compound	space group	method	adsorption energy of N by RPBE [eV]
monoclinic Ca₃NiCu₂(010)	C2/c	RPBE	-0.14